{"formula": "AlVO₄ (aluminium orthovanadate)", "sg": "C222₁", "case": "valence-band holes", "xc": "HSE06 + SOC", "thermopower at 600 K for a doping level of 1e+18 cm⁻³ [uV/K]": 819, "thermopower at 600 K for a doping level of 1e+19 cm⁻³ [uV/K]": 621, "thermopower at 600 K for a doping level of 1e+20 cm⁻³ [uV/K]": 422, "thermopower at 600 K for a doping level of 1e+21 cm⁻³ [uV/K]": 223}
{"formula": "β-stannous selenide", "case": "electrons as charge carriers", "xc": "HSE06 + SOC", "thermopower at 600 K for a doping level of 1e+18 cm⁻³ [uV/K]": -416, "thermopower at 600 K for a doping level of 1e+19 cm⁻³ [uV/K]": -274, "thermopower at 600 K for a doping level of 1e+20 cm⁻³ [uV/K]": -117}
{"formula": "HfZrTiNi3PdAs4", "sg": "Pm", "case": "holes", "xc": "r2SCAN + SOC", "remark": "The undoped crystal's own electrons and holes change the coefficient by 10 μV/K or more up to 10²⁰ per cm³ at 300 K, up to 10²¹ at 600 K and up to 10²¹ at 900 K, and the second set's often at heavier doping and lower temperature too. Those values, of which some even have their sign reversed, hang on the overlap, and on giving electrons and holes the same relaxation time. r2SCAN can close a real gap. HSE06 gives these bands no gap", "thermopower at 600 K for a doping level of 1e+18 cm⁻³ [uV/K]": -11, "thermopower at 600 K for a doping level of 1e+19 cm⁻³ [uV/K]": -10, "thermopower at 600 K for a doping level of 1e+20 cm⁻³ [uV/K]": -2, "thermopower at 600 K for a doping level of 1e+21 cm⁻³ [uV/K]": 40}
{"formula": "W₂Sr₃O₉", "sg": "C2/c", "case": "electrons as charge carriers", "xc": "HSE06 + SOC", "thermopower at 600 K for a doping level of 1e+18 cm⁻³ [uV/K]": -627, "thermopower at 600 K for a doping level of 1e+19 cm⁻³ [uV/K]": -430, "thermopower at 600 K for a doping level of 1e+20 cm⁻³ [uV/K]": -241, "thermopower at 600 K for a doping level of 1e+21 cm⁻³ [uV/K]": -106}
{"formula": "rhombohedral YOF", "sg": "R-3m", "case": "electrons", "xc": "r2SCAN + SOC", "thermopower at 600 K for a doping level of 1e+18 cm⁻³ [uV/K]": -724, "thermopower at 600 K for a doping level of 1e+19 cm⁻³ [uV/K]": -525, "thermopower at 600 K for a doping level of 1e+20 cm⁻³ [uV/K]": -327, "thermopower at 600 K for a doping level of 1e+21 cm⁻³ [uV/K]": -132}
{"formula": "SnCaBa₂Se₄", "sg": "P2/m", "case": "valence-band holes", "xc": "HSE06 + SOC", "thermopower at 600 K for a doping level of 1e+18 cm⁻³ [uV/K]": 671, "thermopower at 600 K for a doping level of 1e+19 cm⁻³ [uV/K]": 474, "thermopower at 600 K for a doping level of 1e+20 cm⁻³ [uV/K]": 286, "thermopower at 600 K for a doping level of 1e+21 cm⁻³ [uV/K]": 125}
{"formula": "Sc₂S₃ (discandium trisulfide)", "sg": "C2/m", "case": "valence-band holes", "xc": "r2SCAN + SOC", "thermopower at 600 K for a doping level of 1e+18 cm⁻³ [uV/K]": 618, "thermopower at 600 K for a doping level of 1e+19 cm⁻³ [uV/K]": 421, "thermopower at 600 K for a doping level of 1e+20 cm⁻³ [uV/K]": 236, "thermopower at 600 K for a doping level of 1e+21 cm⁻³ [uV/K]": 96}
{"formula": "fluorite calcium difluoride", "case": "valence-band holes", "xc": "r2SCAN + SOC", "thermopower at 600 K for a doping level of 1e+18 cm⁻³ [uV/K]": 852, "thermopower at 600 K for a doping level of 1e+19 cm⁻³ [uV/K]": 654, "thermopower at 600 K for a doping level of 1e+20 cm⁻³ [uV/K]": 457, "thermopower at 600 K for a doping level of 1e+21 cm⁻³ [uV/K]": 264}